Within r2SCAN meta-GGA, monoclinic Ti2TaNb2O19P3 (P2/c) is found to have an electron self-trapping energy of 0.29 eV and a self-trapped electron level depth of 0.74 eV.
Within r2SCAN meta-GGA, thortveitite-type scandium disilicate is found to have an electron self-trapping energy of 0.48 eV, a self-trapped electron level depth of 1.46 eV and a depth of the small electron polaron state localised on scandium of 1.46 eV.
Within r2SCAN meta-GGA, hexagonal HfAg2Si3O9 (P6_3/m) (remark: no self-trapped carrier was found) is found to have an electron self-trapping energy of 0.00 eV.